Simulation summary

| compound | space group | case | functional | mean electron effective mass [electron masses] |
|---|---|---|---|---|
| Fe5O4F8 | Cmmm | - | r2SCAN+U | 1.70 |
| MgSiCl6 | R-3 | - | r2SCAN-L | 0.84 |
| Fr2AuCl5 | I4mm | - | r2SCAN+rVV10 | 3.00 |
| InSc$_3$Se$_6$ | R3 | - | GGA-PBEsol | 0.71 |
| Mo3WS8 | Imm2 | - | GFN1-xTB (tight binding) | 0.79 |
| AgWO4 | P2/c | - | r²SCAN | 2.80 |
| CsBaP | F-43m | - | WC | 0.26 |
| CN$_4$Si$_2$ | Aea2 | +1% strain along the [010] axis, no transverse cell relaxation | GGA-PBEsol | 1.00 |
| AlGaN$_2$ | Cm | - | GLLB-SC | 0.26 |
| Cl$_5$Fr$_2$Na$_3$ | Immm | - | r2SCAN+rVV10 | 0.51 |
| Nd$_4$O$_7$S$_3$Si$_2$ | I4$_1$/amd | - | r²SCAN | 2.10 |
| silver(I) cyanide | R3m | (11-20) biaxial strain, ε = +0.5% | mTASK | 0.72 |
| CaO$_9$Ra$_3$U$_2$ | P-3m1 | - | r2SCAN+U | 5.50 |
| AgCl$_8$Cs$_3$Mg$_2$ | P-3m1 | - | r2SCAN+rVV10 | 0.50 |
| H$_4$Li$_2$Pd | I4/mmm | - | r²SCAN | 0.35 |
| AlCuSeTe | Cc | - | GGA-PBEsol | 0.10 |
| La2CdRhO6 | P21/c | - | r²SCAN | 7.20 |
| CaPbZr2O6 | Imm2 | - | MS-B86bl | 0.55 |
| Mg$_2$SSe$_4$Zn$_3$ | R3m | - | r2SCAN+D3(BJ) | 0.18 |
| Sr3PbF8 | I4/mmm | - | r²SCAN | 1.10 |
| CaO$_6$PtTe | P312 | - | r²SCAN | 2.90 |
| Cd$_2$HgS$_2$Se | Cmc2$_1$ | - | r2SCAN+rVV10 | 0.10 |
| AgCl$_6$CsHf | P-31c | - | r2SCAN+rVV10 | 5.10 |
| AlLuO$_6$Y$_2$ | R-3 | - | r²SCAN | 0.58 |
| Br$_5$Cs$_2$Na$_3$ | C2/m | - | r2SCAN+rVV10 | 0.37 |
| CsCu$_3$K$_2$P$_2$ | R-3m | - | r2SCAN+rVV10 | 0.40 |
| Ce$_2$Cs$_2$S$_5$ | Cmce | - | r2SCAN+rVV10 | 21.00 |
| BaTiS4 | C2/c | +2% biaxial strain in the (100) plane, other dimensions held | GGA-PBEsol | 2.52 |
| Li$_4$PaS$_4$ | C2/m | - | r²SCAN | 9.30 |
| Pb$_2$Rb$_2$Se$_4$Sr | C2/m | - | TASK | 0.43 |
| I$_6$KU | C2/m | - | r2SCAN+rVV10 | 9.20 |
| C$_4$H$_{10}$N$_2$O$_2$ | Pnma | (100) biaxial strain, ε = -0.8% | rVV10 | 2.06 |